We ran r²SCAN on chalcopyrite ZnGeP2 and found that its isochoric specific heat at 298 K is 0.436 J/(g K).
We ran r²SCAN on B2 In2 Mg1 O6 (P-1) and found that its isochoric specific heat at 298 K is 0.497 J/(g K).
When Ca2MgAs2 (calcium magnesium arsenide) (Cmc21) is calculated with r2SCAN+rVV10, the isochoric specific heat at 298 K is 0.459 J/(g K).
When K2TeCl6 (P21/c) is calculated with r2SCAN+rVV10, the isochoric specific heat at 298 K is 0.514 J/(g K).
We ran r²SCAN on CuSc5Se8 (F-43m) and found that its isochoric specific heat at 298 K is 0.358 J/(g K).
When BiRuTe (bismuth ruthenium telluride) (P21/c) is calculated with r²SCAN, the isochoric specific heat at 298 K is 0.163 J/(g K).
When Sc2Se3 (Fddd) is calculated with r²SCAN, the isochoric specific heat at 298 K is 0.360 J/(g K).
We ran r2SCAN+rVV10 on Ag2 S2 Se1 Sn1 (Cmc21) and found that its isochoric specific heat at 298 K is 0.295 J/(g K).
When H1 Li3 O4 Te1 (P21/m) is calculated with r2SCAN+rVV10, the isochoric specific heat at 298 K is 0.736 J/(g K).
When O7 Si2 V1 Zr1 (C2) is calculated with r2SCAN+U, the isochoric specific heat at 298 K is 0.592 J/(g K).
When Mn1 O8 P2 Ti1 (P21/m) is calculated with r2SCAN+U, the isochoric specific heat at 298 K is 0.666 J/(g K).
When Ca2(C2O4)Cl2·2H2O (C2/m) is calculated with r²SCAN, the isochoric specific heat at 298 K is 0.889 J/(g K).
We ran r2SCAN+U on fresnoite-type K2V3O8 and found that its isochoric specific heat at 298 K is 0.680 J/(g K).
We ran r2SCAN+rVV10 on intermetallic Ba2MgBi2 (Cmc21) and found that its isochoric specific heat at 298 K is 0.170 J/(g K).
We ran r²SCAN on Al1 In1 O6 Te1 (P-31c) and found that its isochoric specific heat at 298 K is 0.427 J/(g K).
We ran r2SCAN+rVV10 on Ag2 Ba1 S2 Se2 Sn1 (C2) and found that its isochoric specific heat at 298 K is 0.274 J/(g K).
When B1 S3 Tl1 (P21/c) is calculated with r²SCAN, the isochoric specific heat at 298 K is 0.325 J/(g K).
We ran r2SCAN+rVV10 on Ba1 P1 Rb1 S4 (Pnma) and found that its isochoric specific heat at 298 K is 0.406 J/(g K).
When MgNiO2 (magnesium nickel oxide) (P4/mmm) is calculated with r2SCAN+U, the isochoric specific heat at 298 K is 0.666 J/(g K).
When HgZn3Te4 (Pmn21) is calculated with r2SCAN+rVV10, the isochoric specific heat at 298 K is 0.213 J/(g K).
When Ba1 Ga2 Ge1 S6 (P1) is calculated with r²SCAN, the isochoric specific heat at 298 K is 0.412 J/(g K).
We ran r²SCAN on LiInRh4O8 (lithium indium rhodium oxide) (F-43m) and found that its isochoric specific heat at 298 K is 0.390 J/(g K).
When SrCaCr2O8 (I-4m2) is calculated with r²SCAN, the isochoric specific heat at 298 K is 0.611 J/(g K).
We ran r²SCAN on Cu1 O8 S2 Zn1 (P21/c) and found that its isochoric specific heat at 298 K is 0.609 J/(g K).